{"compound": "triclinic AgOF", "space_group": "P-1", "method": "G0W0@HSE06", "smallest same-spin direct gap from G0W0 on top of HSE06 [eV]": 3.23, "CBM spin splitting ΔE_CBM (G₀W₀/HSE06) [eV]": 0.00, "HSE06+G0W0 band gap [eV]": 3.00, "valence band edge spin splitting (HSE06+G0W0) [eV]": 0.00}